* Pd<sub>2</sub>Pt<sub>12</sub>B<sub>5</sub> [C2/m, No. 12]: r2SCAN resistivity times mean free path along worst axis 26.0 ×10⁻¹⁶ Ω m²
* Y<sub>2</sub>Co<sub>2</sub>NiB<sub>6</sub> [Cmmm, No. 65]: r2SCAN resistivity times mean free path along worst axis 22.0 ×10⁻¹⁶ Ω m²
* Pd<sub>2</sub>Ag<sub>8</sub>Au [C2/m, No. 12]: r2SCAN resistivity times mean free path along worst axis 11.8 ×10⁻¹⁶ Ω m²
* Ca<sub>3</sub>Au<sub>2</sub>Sn<sub>3</sub> [Cmcm, No. 63]: r2SCAN resistivity times mean free path along worst axis 35.3 ×10⁻¹⁶ Ω m²
* Sc2MoGa5 [I4mm]: r2SCAN resistivity times mean free path along worst axis 23.2 ×10⁻¹⁶ Ω m²
* RhPt<sub>2</sub>Au [R-3m, No. 166]: r2SCAN resistivity times mean free path along worst axis 10.7 ×10⁻¹⁶ Ω m², spin polarisation of current -8 %
* Mg<sub>4</sub>Ga<sub>2</sub>Bi [I-4m2, No. 119]: r2SCAN resistivity times mean free path along worst axis 34.4 ×10⁻¹⁶ Ω m²
* LaRh2B2 [Fddd]: r2SCAN resistivity times mean free path along worst axis 24.5 ×10⁻¹⁶ Ω m²
* Y<sub>6</sub>GaTe<sub>5</sub> [C2/m, No. 12]: r2SCAN+rVV10 resistivity times mean free path along worst axis 24.9 ×10⁻¹⁶ Ω m²
* Hf<sub>3</sub>Fe<sub>4</sub>Ge<sub>4</sub> [Immm, No. 71]: r2SCAN resistivity times mean free path along worst axis 37.1 ×10⁻¹⁶ Ω m²
* Zr<sub>2</sub>CoPdCu [P2<sub>1</sub>/m, No. 11]: r2SCAN resistivity times mean free path along worst axis 30.5 ×10⁻¹⁶ Ω m²
* Zr<sub>4</sub>NiP [P4/mcc, No. 124]: r2SCAN resistivity times mean free path along worst axis 20.2 ×10⁻¹⁶ Ω m²
* Ho<sub>2</sub>Co<sub>3</sub>Ga<sub>9</sub> [Cmcm, No. 63]: r2SCAN resistivity times mean free path along worst axis 39.8 ×10⁻¹⁶ Ω m²
* MgCu4Si2 [R-3m]: r2SCAN resistivity times mean free path along worst axis 10.6 ×10⁻¹⁶ Ω m²
* Ag<sub>7</sub>Zn<sub>2</sub>Al<sub>2</sub> [Imm2, No. 44]: r2SCAN resistivity times mean free path along worst axis 13.3 ×10⁻¹⁶ Ω m²
* Cu<sub>3</sub>Zn [I4/mmm, No. 139]: r2SCAN resistivity times mean free path along worst axis 6.94 ×10⁻¹⁶ Ω m²